Simulation summary

Q: What does r²SCAN+D3(BJ) give for MnNbS4 (P2/m)?
A: The magnetic moment is 3.74 μB/formula unit.